Computed values

According to r2SCAN meta-GGA, Y4Zr (I4/m) has a magnetisation of 0.010 T and a spin polarisation at Fermi level of -7 %.

At the HSE06 hybrid DFT level, monoclinic RbO3 (P21/c, monoclinic) shows a sizes of the largest moments within atomic spheres (O) of 0.30 μB.